Computed values

compound, space group, case, method, remark, result
intermetallic YbAu2, I4/mmm, -, r2SCAN meta-GGA, -, net spin moment 0.00 μB/atom
GeS2, I-42d, S self-interstitial (S_{i}), r2SCAN with HSE06 band edges, further charges may be stable, emission linewidth at 300 K for electron capture by the +1 charge state 0.37 eV
Ag2Ga2SeS3, C2, holes, r2SCAN + spin-orbit coupling, -, thermopower at 600 K for a doping level of 1e+18 cm⁻³ 694 μV/K; thermopower at 600 K for a doping level of 1e+19 cm⁻³ 496 μV/K; thermopower at 600 K for a doping level of 1e+20 cm⁻³ 307 μV/K; thermopower at 600 K for a doping level of 1e+21 cm⁻³ 147 μV/K
ordered Hf0.5Zr0.5VSe4, P2/m, at 1 GPa, PBEsol+DMFT, -, largest persistent d-electron local moment in the paramagnet 0.964 μB; largest equal-time local magnetic moment of any d shell 2.006 μB; quasiparticle mass renormalization 1.869
"BeTe(110)/AlGaAs2(112) [zincblende (110)] heterointerface, fit 4", -, -, r2SCAN+rVV10 with dielectric-dependent hybrid r2SCAN band edges, this method missed its lab check, ΔE_v (BeTe relative to AlGaAs2) -0.16 eV; ΔE_c (BeTe relative to AlGaAs2) 0.71 eV
KAgZnSeS, P-1, -, PBEsol+D3(BJ), -, E_f -0.68 eV/atom
cesium copper scandium iodide Cs2CuScI6, Fm-3m, -, r2SCAN+rVV10, -, electron effective mass m* 0.63 m_e
manganese nitride Mn3N, P-4m2, -, r2SCAN meta-GGA, -, bulk modulus B 89 GPa
cesium chromium tin sulfide CsCrSnS4, Pm, -, r2SCAN+rVV10, -, E_f -1.02 eV/atom
corundum-type Mg4Ta2O9, P-3c1, "neutral missing O atom (v_{O}), 6f site (0.29, 0, 0.25), under O-rich conditions", r2SCAN meta-GGA, -, defect formation energy without geometry optimisation 6.52 eV; ΔM_tot 0.0 μB
Hf2Fe3Cu, P63/mmc, -, r2SCAN meta-GGA, -, E_f -0.15 eV/atom
intermetallic CoIr, Pnma, -, r2SCAN meta-GGA, -, plasma frequency 4.46 eV; Fermi-surface rms average of v_F 2.92 ×10⁵ m/s; ρ·λ 8.13 ×10⁻¹⁶ Ω m²; minimum plasma frequency 4.35 eV; largest intraband plasma frequency 4.60 eV; ρ × λ (best axis) 7.41 ×10⁻¹⁶ Ω m²
NiIr2Pt, Pmm2, -, r2SCAN meta-GGA, -, average Bader volume of Ni 9.9 Å3; average Bader volume of Ir 14.6 Å3; average Bader volume of Pt 15.5 Å3
CsK2Br3, Immm, "(010) surface, 10.3 Å film", PET-OMat-S (machine-learned potential), -, γ_surf 0.08 J m-2
C4H8N2O2Se, P-1, biaxially strained by -0.5% in the (010) plane, DD-r2SCANH, -, calculated E_g 4.89 eV
intermetallic MgLaZn2In, I-4m2, "neutral La on the In site (La_{In}), supercell size: 25 atoms", r2SCAN meta-GGA, -, D(E) averaged from about 0.4 eV below to about 0.4 eV above E_F 0.487 states/eV per atom